Simulation summary

[DFT (r2SCAN)] CaMg3Zn2As4 [P-3m1]: cell volume V = 208.9 Å³, number of atoms in the cell = 10